r2SCAN+U predicts that CeCl5Y (space group No. 11) has a magnetization M of 0.3 Bohr magnetons per atom.